DFT results

Calculations on monoclinic MgOCl (C2/m, #12) with MACE-MPA-0+D3(BJ) (machine-learned potential) yield a lowest Γ-point phonon frequency excluding acoustic modes (imaginary reported as negative) of 54.73 cm⁻¹. With r2SCAN+rVV10, we obtain for S substituting for Se in SrSeO3 (Pnma) (1 in 8) a ΔE_sub of -1.61 eV. Calculations on tetragonal BiLaCaO (P4/nmm, #129) with r2SCAN+rVV10 yield an absolute value of the nuclear quadrupole coupling constant of lanthanum of 47.0 MHz, a highest zero-field quadrupole resonance frequency of the La nuclei of 10.1 MHz, a bismuth electric field gradient (Vzz) of -9.20 ×10²¹ V/m², a (Vxx − Vyy)/Vzz at the Bi site of 0.00, an absolute value of the nuclear quadrupole coupling constant of bismuth of 93.8 MHz and a highest zero-field quadrupole resonance frequency of the Bi nuclei of 15.6 MHz. Calculations on triclinic C5H3ClN2O2 (P1, #1) (pressure: 4 GPa) with HSE06+D3(BJ) yield a lowest Γ-point phonon frequency excluding acoustic modes (imaginary reported as negative) of 78.67 cm⁻¹.